{"formula": "Cs6Ho21Te34Cl", "sg": "C2/m, monoclinic", "xc": "r2SCAN+rVV10", "remark": "4f levels left out", "energy above the convex hull [meV per atom]": 0.0, "ρ_calc [g/cm³]": 6.39}
{"formula": "Cu4GaTe5", "sg": "R3m, rhombohedral", "xc": "r2SCAN+rVV10", "CIE 1976 lightness": 48, "color coordinate a*": 11, "CIELAB b* (+ yellow, − blue)": -4, "CIELAB chroma": 12}
{"formula": "Ba3Pd7Ge4", "sg": "C2/m, monoclinic", "xc": "r²SCAN", "5p orbital population per Ba atom (occupied states)": 6.0, "centroid of the occupied Ba 5p PDOS (E_F = 0) [eV]": -13.65, "4d orbital population per Pd atom (occupied states)": 9.4, "centroid of the occupied Pd 4d PDOS (E_F = 0) [eV]": -3.11, "4s orbital population per Ge atom (occupied states)": 1.6, "centroid of the occupied Ge 4s PDOS (E_F = 0) [eV]": -8.75}
{"formula": "CaSi2O5", "sg": "P-1", "case": "C on O's site, site 2i at 0.07 0.2 0.39, in the growth that favours it most", "xc": "r2SCAN with HSE06 band edges", "remark": "further charges may be stable", "ΔE_f(q = -2) with the Fermi energy at the VBM [eV]": 12.00}
{"formula": "Sr3Sn2O7(100) (Cmcm) covered by SiGe(110) (F-43m)", "xc": "r2SCAN+rVV10", "ideal work of separation (W_sep) [J/m2]": 0.95, "smallest cross-interface atomic separation [Å]": 1.61, "interface dipole potential step ΔV [eV]": 2.92}
{"formula": "Hg3USe2Cl6", "sg": "C2/m, monoclinic", "xc": "r2SCAN+rVV10", "electron density-of-states effective mass [mₑ]": 1.0, "N_C (300 K) [per cm³]": 2.5e+19, "energy separation to the next conduction band of the same spin [eV]": 0.29, "E_CBM(opposite spin) − E_CBM [eV]": 0.00, "valence-band hole effective mass [mₑ]": 38, "hole density-of-states effective mass [mₑ]": 9.2}
{"formula": "Fe2AlS4", "sg": "Fd-3m, cubic", "xc": "r²SCAN", "mean atomic volume [A^3/atom]": 18}
{"formula": "Mg2In3TiS8", "sg": "R-3m, rhombohedral", "xc": "r2SCAN and HSE06", "position of the strongest infrared absorption band [cm^-1]": 213, "maximum IR mode intensity [km/mol]": 1809, "sum of IR intensities [km/mol]": 6575, "wavenumber of the highest-lying longitudinal polar phonon [cm^-1]": 392}
{"formula": "Ba2PmAg5S6", "sg": "C2/m, monoclinic", "xc": "r²SCAN", "minimum Ag–S interatomic distance [Å]": 2.40, "minimum Pm–S interatomic distance [Å]": 2.85, "minimum Ba–S interatomic distance [Å]": 3.17}
{"formula": "CaMgGe2O6", "sg": "C2/c", "case": "Ca vacancy, in the growth that favours it most", "xc": "r2SCAN with HSE06 band edges", "ΔE_f(q = +2) with the Fermi energy at the VBM [eV]": 2.90, "ΔE_f(q = -1) with the Fermi energy at the VBM [eV]": 5.09, "ΔE_f(q = -2) with the Fermi energy at the VBM [eV]": 7.20}
{"formula": "CuNi3O6", "sg": "Cmmm", "xc": "r2SCAN+U", "magnetic moment [μB/atom]": 0.1}
{"formula": "BaCoAl4", "sg": "Pmma, orthorhombic", "xc": "r²SCAN", "Co quadrupolar coupling magnitude [MHz]": 21.1, "highest NQR transition frequency for Co [MHz]": 4.44}
{"formula": "CoNiGaAs(001) surface", "sg": "Pmn21, orthorhombic", "xc": "r²SCAN", "γ_surf [J/m2]": 1.6}
{"formula": "LuCuO2", "sg": "P63/mmc, hexagonal", "xc": "r²SCAN", "electron band mass [mₑ]": 0.71}
{"formula": "K2BeI4", "sg": "P21/m, monoclinic", "xc": "r2SCAN+rVV10", "remark": "has imaginary modes", "largest imaginary phonon frequency [cm^-1]": -16, "ω_max [cm^-1]": 448, "zone-center wavenumber ν_LO of the highest longitudinal mode [cm^-1]": 448}
{"formula": "InGaAl4Sb6", "sg": "P3m1, trigonal", "xc": "r²SCAN", "softest optical mode frequency at q = 0 (negative if unstable) [cm^-1]": 28.45, "average lattice thermal conductivity at 300 K [W/m-K]": 18.88, "lattice thermal conductivity κ_⊥ (normal to c) at 300 K [W/m-K]": 22.90, "κ_l,avg (300 K, no isotope scattering) [W/m-K]": 19.24}